DFT results

hexagonal H₈LaNi (space group P6₃/mmc, #194) was studied in DFT (r2SCAN), where its magnetic moment equals 0.00 μB/formula unit.
Within r2SCAN+rVV10, Ti2MnSe3S3 (space group Cm) (remark: another spin order may be lower) is found to have a magnetic moment of 3.03 μB/formula unit.
Within DFT-PBEsol, tetragonal GaPu₃ (space group P4mm, #99) is found to have a magnetic moment of 0.00 μB/formula unit.
Within DFT (r2SCAN), cubic calcium iron hydride (space group Fm-3m, #225) is found to have a magnetic moment of 0.00 μB/formula unit.
Within r2SCAN+rVV10, monoclinic AlClS (space group P2₁/c, #14) is found to have a magnetic moment of 0.00 μB/formula unit.
Within TPSS, tetragonal FeO₇Sr₃W (space group I4mm, #107) (remark: other calculations of this phase find no net moment) is found to have a magnetic moment of 3.75 μB/formula unit.
Within rev-vdW-DF2, monoclinic CoMo₆W (space group C2/m, #12) (remark: not the ground state) is found to have a magnetic moment of 1.80 μB/formula unit.
FeCoNi2 (space group P4/mmm) was studied in MVS, where its magnetic moment equals 6.16 μB/formula unit.
Within DFT (r2SCAN), Zn2Mn2GaRhO8 (space group P43212) is found to have a magnetic moment of 0.00 μB/formula unit.
Within DFT (r2SCAN), cubic C₄CoLiO₄ (space group P-43m, #215) is found to have a magnetic moment of 0.00 μB/formula unit.
cubic InMnNi₄ (space group F-43m, #216) was studied in DFT (r2SCAN), where its magnetic moment equals 5.68 μB/formula unit.
Within rVV10, trigonal MoNb₂ReTe₈ (space group P3m1, #156) (remark: doubtful: the cells may be in different spin or electronic states, so their differences needn't come from the stated change) is found to have a magnetic moment of 0.44 μB/formula unit.
trigonal C₅Sc₄Ta₂ (space group P-3m1, #164) was studied in DFT (r2SCAN) (remark: the magnetic order is undecided), where its magnetic moment equals 0.2 μB/formula unit.
Within hybrid DFT (HSE06), orthorhombic Li₂Na₂O₆TeZn (space group Fddd, #70) is found to have a magnetic moment of 0.00 μB/formula unit.
Within DFT (r2SCAN), orthorhombic In₂PPd₃ (space group Cmcm, #63) is found to have a magnetic moment of 0.00 μB/formula unit.
NaMgH3 (space group Pnma) was studied in hybrid DFT (HSE06), where its magnetic moment equals 0.00 μB/formula unit.
tetragonal Fe₅Ga₂Si (space group I4/mmm, #139) was studied in DFT (r2SCAN) (remark: other calculations of this phase find no net moment), where its magnetic moment equals 9.56 μB/formula unit.
Within optB88-vdW+SOC, cubic CoMn (space group Pm-3m, #221) is found to have a magnetic moment of 4.02 μB/formula unit.
Within r2SCAN+rVV10, monoclinic chromium(II) bromide (space group C2/m, #12) is found to have a magnetic moment of 0.00 μB/formula unit.
tetragonal LaMnOSb (space group P4/nmm, #129) was studied in DFT (LDA) (remark: not the ground state), where its magnetic moment equals 3.14 μB/formula unit.
monoclinic Ba₂GaNO₂ (space group C2/c, #15) was studied in DFT (r2SCAN), where its magnetic moment equals 0.00 μB/formula unit.
Within r2SCAN+U, monoclinic O₅SrV₂ (space group C2/c, #15) (remark: the magnetic order is undecided) is found to have a magnetic moment of 2.0 μB/formula unit.
triclinic Fe₂Ni₃O₁₂Te₂ (space group P1, #1) was studied in DFT (r2SCAN), where its magnetic moment equals 12.00 μB/formula unit.
LiAuF6 (space group R-3) was studied in r2SCAN+rVV10, where its magnetic moment equals 0.00 μB/formula unit.